## LaY₂ScSe₆ (R3)
r2SCAN+rVV10 results
elastic constant (C15): 3.2 GPa

## AgPdF₄ (P2₁/c)
DFT-r2SCAN results
elastic constant (C46): -7.8 GPa

## Ti₈Co₃Ag (P4/mmm)
DFT-r2SCAN results
elastic constant (C11): 248 GPa
elastic constant (C12): 61.2 GPa
elastic constant (C13): 99.2 GPa
elastic constant (C33): 187 GPa
elastic constant (C44): 84.0 GPa
elastic constant (C66): 59.5 GPa

## Ni₄IrCu (C2/m)
DFT-r2SCAN results
elastic constant (C46): -34.4 GPa

## V₇Te₁₂ (C2/m)
r2SCAN+rVV10 results
elastic constant (C11): 93.7 GPa
elastic constant (C12): 21.9 GPa
elastic constant (C13): 23.9 GPa
elastic constant (C22): 92.4 GPa
elastic constant (C23): 23.0 GPa
elastic constant (C33): 56.1 GPa

## Sc₅HfC₄ (C2/m)
DFT-r2SCAN results
elastic constant (C46): -5.0 GPa

## Fe6GaAl5 (Cmmm)
DFT-r2SCAN results
elastic constant (C44): 96.1 GPa
elastic constant (C55): 95.8 GPa
elastic constant (C66): 174 GPa

## ordered Ta₁.₅Nb₁.₅Rh (Pmm2)
DFT-r2SCAN results
elastic constant (C11): 438 GPa
elastic constant (C12): 118 GPa
elastic constant (C13): 123 GPa
elastic constant (C22): 445 GPa
elastic constant (C23): 113 GPa
elastic constant (C33): 440 GPa

## C₁₈H₃₂Cl₂CoN₁₂O₄ (P1̄)
r2SCAN+rVV10 results
elastic constant (C44): 7.8 GPa
elastic constant (C55): 7.9 GPa
elastic constant (C66): 5.4 GPa
elastic constant (C14): -0.7 GPa
elastic constant (C15): 1.4 GPa
elastic constant (C16): -2.0 GPa

## Tm₂Rh₃Ge₅ (C2/c)
DFT-r2SCAN results
elastic constant (C46): -4.2 GPa

## Eu2Os3B5 (C2)
DFT-r2SCAN results
elastic constant (C44): 118 GPa
elastic constant (C55): 34.5 GPa
elastic constant (C66): 44.7 GPa
elastic constant (C15): -17.2 GPa
elastic constant (C25): -11.9 GPa
elastic constant (C35): -21.7 GPa

## Rh₂CuAl (Fm3̄m)
DFT-r2SCAN results
elastic constant (C11): 289 GPa
elastic constant (C12): 177 GPa
elastic constant (C44): 128 GPa

## Cu2CdSiSe4 (Pmn21)
DFT-r2SCAN results
elastic constant (C11): 103 GPa
elastic constant (C12): 52.5 GPa
elastic constant (C13): 43.8 GPa
elastic constant (C22): 97.6 GPa
elastic constant (C23): 40.6 GPa
elastic constant (C33): 125 GPa

## Mn₂Co₂Al₇ (C2/m)
DFT-r2SCAN results
elastic constant (C46): 11.0 GPa

## Cs₃Ag₃Sb₂ (R3̄m)
r2SCAN+rVV10 results
elastic constant (C11): 30.1 GPa
elastic constant (C12): 13.6 GPa
elastic constant (C13): 13.8 GPa
elastic constant (C33): 37.7 GPa
elastic constant (C44): 9.2 GPa
elastic constant (C14): -4.9 GPa

## LaRu₂GeP (I4mm)
DFT-r2SCAN results
elastic constant (C11): 275 GPa
elastic constant (C12): 110 GPa
elastic constant (C13): 77.2 GPa
elastic constant (C33): 138 GPa
elastic constant (C44): 81.8 GPa
elastic constant (C66): 122 GPa